SCAN run on Al₂Ba₂Se₅ (P3̄m1, #164) finished: calculated smallest direct gap = 2.238 eV
HISS run on ordered Mg₀.₅Zn₀.₅S (I4̄2d, #122), (110) surface, slab thickness = 5.9 Å finished: calculated band gap = 4.43 eV
r2SCAN run on Ca2Fe3IrSi4 (P1) finished: shear modulus = 68 GPa, Young's modulus = 168 GPa
r²SCAN+rVV10 run on Hf2VSe4Te2 (P3m1) finished: volume = 25.7 Å³ per atom
r²SCAN+rVV10 run on SbKr3F11 (P-1) finished: formation energy = -1.09 eV per atom
rev-vdW-DF2 run on ordered Hf₀.₂Ti₀.₈Se₁.₆Te₀.₄ (P3̄m1, #164), Hᵢ×, 45-atom supercell finished: density of states within about 0.4 eV of the Fermi level = 0.449 states/eV per atom
r2SCAN run on Sn₂Mg₆Ba (P4/mmm, #123) finished: electrons per atom (filled shells, Ba 5p) = 6.0, band centre from the Fermi level (filled shells, Ba 5p) = -14.06 eV, electrons per atom (filled shells, Sn 5s) = 1.7, band centre from the Fermi level (filled shells, Sn 5s) = -7.36 eV, electrons per atom (filled shells, Sn 5p) = 4.0, band centre from the Fermi level (filled shells, Sn 5p) = -2.22 eV
HSE06 with spin-orbit coupling run on PbBi2Te4 (R-3m) finished: band gap by HSE06 with spin-orbit coupling = 0.18 eV, inversion energy by HSE06 (negative if inverted) = -0.48 eV, topological band gap by HSE06 = 0.18 eV
r²SCAN+rVV10 run on P4/mmm FePt(100) on Pm-3m KHgF3(110) finished: shortest distance across = 2.01 Å, interface dipole = -1.31 eV
r2SCAN run on MgSi2 (R-3m) finished: mean Bader charge (Mg) = 1.60 e, mean Bader charge (Si) = -0.80 e
r²SCAN, for the best-conducting or the mean polarisation run on HgBa₄O (Cmcm, #63) finished: energy of the lowest plasmon for the best-conducting or the mean polarisation = 3.58 eV
r2SCAN run on CuAg4In (P4/mmm) finished: nearest neighbours (Cu–Ag) = 2.66 Å, nearest neighbours (Ag–Ag) = 2.89 Å, nearest neighbours (In–In) = 3.01 Å
r2SCAN run on SnGa₄In₂ (Cmmm, #65) finished: absorption of a small sphere in water (400 to 700 nm) = 2.8 μm²/μm³, absorption of a small sphere in water (700 to 1350 nm) = 0.85 μm²/μm³
HSE06 run on Cu₂ThBa₂S₅ (C2/m, #12), (010) surface, slab thickness = 6.1 Å finished: mean distance to the nearest neighbour = 2.493 Å, distance between the film's outermost nuclei = 4.512 Å, shortest distance between two atoms = 2.198 Å
r2SCAN run on Al₅Fe₆W (Cmmm, #65) finished: resistivity times mean free path along worst axis = 36.5 ×10⁻¹⁶ Ω m²
SevenNet-l3i5 (machine-learned potential) run on Cu₂CaSiS₄ (I4̄2m, #121), +0.8% strain applied along the [100] axis finished: lowest optical phonon at the zone centre (negative if imaginary) = 49.73 cm⁻¹
r2SCAN run on AlCo₂ScC (Cmcm, #63) finished: electrons per atom (filled shells, Sc 3d) = 1.8, band centre from the Fermi level (filled shells, Sc 3d) = -2.49 eV, electrons per atom (filled shells, Co 3d) = 7.9, band centre from the Fermi level (filled shells, Co 3d) = -2.05 eV, electrons per atom (filled shells, Al 3p) = 2.4, band centre from the Fermi level (filled shells, Al 3p) = -3.00 eV
r2SCAN run on GeIrO4 (Cmmm) finished: bulk modulus = 267 GPa
r²SCAN + SOC run on Pb₃Ca (Pm3̄m, #221), p-type carriers (remark: The undoped crystal's own electrons and holes change the coefficient by 10 μV/K or more up to 10²⁰ per cm³ at 300 K, up to 10²¹ at 600 K and up to 10²¹ at 900 K, and the second set's often at heavier doping and lower temperature too. Those values, of which some even have their sign reversed, hang on the overlap, and on giving electrons and holes the same relaxation time. r2SCAN can close a real gap. HSE06 gives these bands no gap) finished: highest power factor over relaxation time (300 K) = 1.9 ×10¹⁰ W/(m K² s), highest power factor over relaxation time (600 K) = 5.5 ×10¹⁰ W/(m K² s), highest power factor over relaxation time (900 K) = 5.6 ×10¹⁰ W/(m K² s)
PBEsol run on InCu₇ (Fm3̄m, #225) finished: formation energy = 0.04 eV per atom
LDA run on UPd5Al2 (I4/mmm) finished: formation energy = -0.66 eV per atom
HSE06 run on Li₄Cs₂Br₅Cl (I4̄2m, #121) finished: density = 3.420 g/cm³, mean distance to the nearest neighbour = 2.687 Å, lattice constant a = 6.010 Å, lattice constant c = 19.59 Å, mean distance from Br to its 2 nearest neighbours = 2.581 Å, mean distance from Cl to its 2 nearest neighbours = 2.401 Å
HSE06 run on TiCuLa₂O₆ (C2/c, #15) finished: net magnetic moment = 0.00 μB per atom
r²SCAN+rVV10 run on GeTe₂O₈ (Cc, #9) finished: bulk modulus = 105 GPa
r2SCAN run on CaFr₂H₄ (I4/mmm, #139), at T = 300 K finished: frequency below which heat is carried in 100 nm grains (50%) = 36 cm-1, frequency below which heat is carried in 100 nm grains (90%) = 170 cm-1
rigid-ion Morse (force field) run on ordered Mg₀.₈Zn₀.₂O (R3̄m, #166) finished: volume = 9.4 Å³ per atom
r²SCAN+U run on FeMg₂F₆ (P4₂/mnm, #136), at T = 600 K finished: frequency below which heat is carried in 100 nm grains (50%) = 108 cm-1, frequency below which heat is carried in 100 nm grains (90%) = 275 cm-1
r²SCAN+rVV10 with HSE06 band edges run on Cu2CdSnTe3S (Cm), F on Te's site, site 4b at 0.13 0.25 0.76, in the growth that favours it most finished: formation energy with Fermi level in mid gap = 1.39 eV
HSE06 run on Ag₂Pd₅Fe (I4/mmm, #139) finished: calculated band gap = 0.00 eV
r2SCAN run on Pt₃Pd₄Mn₂ (C2/m, #12) finished: net magnetic moment = 0.00 μB per atom
r²SCAN+rVV10 run on SnCu₂Cs₂Se₄ (Ibam, #72) finished: volume = 28.2 Å³ per atom
r²SCAN + SOC run on TiAsTe (Immm), holes (remark: The undoped crystal's own electrons and holes change the coefficient by 10 μV/K or more up to 10²¹ per cm³ at 300 K, up to 10²¹ at 600 K and up to 10²¹ at 900 K, and the second set's often at heavier doping and lower temperature too. Those values, of which some even have their sign reversed, hang on the overlap, and on giving electrons and holes the same relaxation time. r2SCAN can close a real gap. HSE06 gives these bands no gap) finished: Seebeck coefficient at 600 K (doping 1e+18 per cm³) = -6 μV/K, Seebeck coefficient at 600 K (doping 1e+19 per cm³) = -5 μV/K, Seebeck coefficient at 600 K (doping 1e+20 per cm³) = 2 μV/K, Seebeck coefficient at 600 K (doping 1e+21 per cm³) = 33 μV/K